crystal	symmetry	system	theory	result
PdBaGeSi2	I4mm, #107	Pd_{Si}^{0} center, 45-atom supercell	r²SCAN+SOC	density of states within about 0.4 eV of the Fermi energy 0.337 states/eV per atom
AgCa2O3	C2/m, #12	-	DFT (r2SCAN)	density of states within about 0.4 eV of the Fermi energy 0.185 states/eV per atom
TaS2	Pa-3	-	MS-PBEl	density of states within about 0.4 eV of the Fermi energy 0.840 states/eV per atom
CuAgTi2	P4mm, #99	-	DFT (r2SCAN)	density of states within about 0.4 eV of the Fermi energy 0.564 states/eV per atom
Ti2Si3	Fmmm	-	DFT (LDA)	density of states within about 0.4 eV of the Fermi energy 0.362 states/eV per atom
GeSi3C3Sn	P3m1, #156	-3% axial strain along [0001] at fixed cross-section	r²SCAN+rVV10	density of states within about 0.4 eV of the Fermi energy 0.101 states/eV per atom
Ta2Se	P4/nmm, #129	-	rVV10	density of states within about 0.4 eV of the Fermi energy 0.617 states/eV per atom
Co7Hf4Si6	Im-3m, #229	Al_{Co} center (6-fold site), on 1 of 14 sublattice sites	vdW-DF-cx	density of states within about 0.4 eV of the Fermi energy 0.580 states/eV per atom
ordered Hf0.5Zr0.5SeTe	P-3m1, #164	Bi_{Se} center (next to 3 Hf), on 1 of 16 sublattice sites	MS-B86bl	density of states within about 0.4 eV of the Fermi energy 0.233 states/eV per atom
Ni2PtCo	I4/mmm, #139	Fe_{Co} center, on 1 of 8 sublattice sites	DFT (r2SCAN)	density of states within about 0.4 eV of the Fermi energy 0.953 states/eV per atom; spin polarization near the Fermi level -70.84 %; M_tot per cell 33.36 μ_B; highest spin magnetic moment among all atomic sites 3.271 μ_B
rhombohedral NiLaO3	-	Hf_{Ni} center, 12.5% Hf doping	DFT-PBEsol	density of states within about 0.4 eV of the Fermi energy 0.306 states/eV per atom
W3Mo2Si10	I4/mmm	As substituting for Si (site 3 of 5), 10% As	hybrid DFT (HSE06)	density of states within about 0.4 eV of the Fermi energy 0.136 states/eV per atom